Computed values

Au1 Ga4 Pt3 Y2 (space group P$\bar{4}$m2)
functional: r2SCAN meta-GGA
mean Bader effective charge Q$_B$ of Y: 1.84 e
mean Bader effective charge Q$_B$ of Pt: -1.51 e
mean Bader effective charge Q$_B$ of Au: -0.84 e
mean Bader effective charge Q$_B$ of Ga: 0.42 e

CsIn3Te4 (space group P4/mcc)
functional: r²SCAN+rVV10
theoretical smallest direct band-gap energy E$_g$,dir: 1.23 eV

Ba1 Mg4 Si1 Sn2 (space group P4/mmm)
functional: r2SCAN meta-GGA
formation enthalpy: -0.40 eV/atom

Cu1 Y1 Zn11 (space group C2/m)
functional: r2SCAN meta-GGA
reflectance at 450 nm: 65 %
reflectance at 550 nm: 60 %
reflectance at 633 nm: 62 %
reflectance at 650 nm: 62 %

Al3 Ni2 Sr1 (space group P6/mmm)
functional: SevenNet-l3i5 (machine-learned potential)
remark: without LO-TO splitting
top zone-centre optical mode: 350 cm⁻¹

Ag10 Ba1 In2 (space group Fmmm)
functional: r2SCAN meta-GGA
formation enthalpy: -0.08 eV/atom

MnNi5Ga4 (space group P4/mmm), at 20 GPa
functional: LAK
net magnetization: 0.50 μB per atom

La1 P4 Sc1 Y2 (space group Imma), Imma-ordered, unlike-pair fraction 46%
functional: DFT (PBEsol)
formation enthalpy: -1.55 eV/atom